First-principles data

Calculations on Ta6NbAl [Pm-3] with r2SCAN yield a density of 14.02 g/cm³, an energy above competing phases of 49 meV/atom, a cohesive energy of 7.30 eV/atom and a states at Fermi level of 0.76 per eV per atom.